First-principles data

monoclinic Ba$_{6}$RhTe$_{2}$I$_{3}$ (C2/m) by r²SCAN+rVV10 => magnetic moment at the Rh site -0.08 Bohr magnetons
hexagonal Dy$_{3}$WO$_{6}$(BO$_{3}$) (P6$_{3}$) by r2SCAN (remark: without LO-TO splitting) => maximum zone-center phonon frequency (no LO-TO splitting) 1346 cm-1
monoclinic Ca$_{2}$HfVSb$_{4}$ (P2/m), on the lattice of Ca2HfZrSb4 by PBEsol => magnetization M 0.20 Bohr magnetons per atom
monoclinic La$_{5}$O$_{2}$NS$_{4}$ (C2/m), at 600 K by r2SCAN => third-order force as a percentage of the second-order force for classical thermal displacements 20, 4ph percentage of the scattering rate of heat-carrying modes 12, wave-like tunneling share of κ$_{L}$ in percent 22
trigonal La$_{4}$Pt$_{2}$Au$_{3}$ (P$\bar{3}$m1) by r2SCAN => Au 5d orbital occupancy per atom 9.6, centre of gravity of the occupied Au 5d states with respect to the Fermi energy -4.73 eV
Cu2HgSnTe3Se (Cm) by HSE06 => electron effective mass 0.05 mₑ
MgMn7H6 (Fm-3m) by r2SCAN => volume per atom 9.1 Å3/atom
triclinic Mg$_{5}$In$_{6}$ (P$\bar{1}$) by r2SCAN => imaginary part of the interband dielectric function at 0.5 eV 72, imaginary part of the interband dielectric function at 0.75 eV 30, imaginary part of the interband dielectric function at 1 eV 25, imaginary part of the interband dielectric function at 1.25 eV 29, imaginary part of the interband dielectric function at 1.5 eV 21, imaginary part of the interband dielectric function at 2 eV 19
GeSi7C2 (R3m), at 6 GPa by HSE12s => calculated VBM–CBM gap 0.00 eV
tetragonal Ta$_{2}$NbSi$_{2}$ (P4/mbm) by PET-OMat-S (machine-learned potential) => θ$_{D}$ from the mean sound velocity 391.7 K
triclinic Al$_{3}$O$_{4}$(OH) (P1) by r2SCAN => r2SCAN electronic dielectric constant 2.96
tetragonal Mn$_{2}$Ga$_{3}$ (P4/m), (121) surface by r2SCAN => non-dissociative H$_{2}$O adsorption energy with the r2SCAN functional -0.44 eV
tetragonal Zr$_{3}$Zn$_{4}$Se (I4/mcm) by r2SCAN => hyperbolic bandwidth 0.00 eV, absorptive part ε$_{2}$ of the interband dielectric function averaged from 800 to 2500 nm 33
AgSbS (Pnma), electrons by r²SCAN + SOC (remark: The undoped crystal's own electrons and holes change the coefficient by 10 μV/K or more up to 10¹⁸ per cm³ at 300 K, up to 10¹⁹ at 600 K and up to 10²⁰ at 900 K, and the second set's often at heavier doping and lower temperature too. Those values hang on the gap, and on giving electrons and holes the same relaxation time. r2SCAN usually makes a gap too narrow) => maximum PF/τ at room temperature 12 ×10¹⁰ W/(m K² s), maximum PF/τ at 600 K 25 ×10¹⁰ W/(m K² s), maximum PF/τ at 900 K 37 ×10¹⁰ W/(m K² s)
tetragonal BaNiRhAs$_{2}$ (I$\bar{4}$m2) by r2SCAN => λ$_{dip}$ (reflectance) 560 nm, reflectivity at the dip 32 %
Ba2LaNbO6 (C2/m), +1% uniaxial strain along [100] by HSE06 => frequency of the lowest Γ-point optical mode (negative values denote imaginary frequencies) 42.29 cm-1
tetragonal BeZnSi$_{2}$P$_{4}$ (I$\bar{4}$) by r2SCAN (remark: signs depend on the cell's orientation) => e14 coefficient 0.11 C/m2, e15 coefficient -0.01 C/m2, e31 coefficient 0.01 C/m2, e36 coefficient 0.11 C/m2
triclinic C$_{18}$H$_{10}$Cl$_{2}$ (P$\bar{1}$) by HSE06+D3(BJ) => calculated E$_{g}$^dir 1.798 eV, m$_{h}$* (harmonic average over directions) 3.264 mₑ
tetragonal NdTeCl (P4/nmm) by r²SCAN + SOC (remark: The undoped crystal's own electrons and holes change the coefficient by 10 μV/K or more up to 10¹⁸ per cm³ at 600 K and up to 10¹⁹ at 900 K, and the second set's often at heavier doping and lower temperature too. Those values hang on the gap, and on giving electrons and holes the same relaxation time. r2SCAN usually makes a gap too narrow. In the DFT code and without spin-orbit coupling, HSE06 gives these bands a gap of 1.00 eV) => undoped Seebeck coefficient at room temperature 43 μV K⁻¹, undoped Seebeck coefficient at 600 K -18 μV K⁻¹, undoped Seebeck coefficient at 900 K -45 μV K⁻¹
tetragonal Sc$_{12}$ZrAl$_{3}$ (P4/mmm), neutral Al interstitial, 32-atom cell, from the pure elements by rMS-RPBEl (remark: doubtful: it includes the strain energy of another functional's geometry) => defect formation enthalpy ΔH$_{f}$ 1.90 eV
amorphous 52.2Ta$_{2}$O$_{5}$·20.4Sc$_{2}$O$_{3}$·23TiO$_{2}$·4.4La$_{2}$O$_{3}$ by r²SCAN with HSE06's shift (remark: a learned potential made the glass) => calculated Tauc-plot optical bandgap 4.467 eV, refractive index at a wavelength of 633 nm 2.144
trigonal Ti$_{2}$W$_{3}$C$_{2}$N$_{3}$ (P3m1), neutral vacant N site (site 3 of 3), 40-atom cell by PBEsol => largest on-site spin moment 0.000 Bohr magnetons
orthorhombic NiMnFeO$_{4}$ (Imma) by r²SCAN+U => NN Fe–O separation 1.89 Å, NN Mn–O separation 1.90 Å, NN Ni–O separation 2.05 Å
tetragonal Y$_{2}$MgRh$_{5}$Ge$_{2}$ (P4/mbm) by r2SCAN => electric field gradient V$_{zz}$ at Ge -2.85 ×10²¹ V/m², Ge-site field-gradient asymmetry parameter 0.31, size of the Ge NMR quadrupolar coupling C$_{Q}$ 13.5 MHz, highest Ge NQR frequency 2.24 MHz